First-principles data

[revPBE] beta-dimolybdenum nitride: total magnetic moment per formula unit = 0.00 μ_B
[r2SCAN meta-GGA] KCd4Pb [Cmcm]: magnetic moment = 0.00 μB per formula unit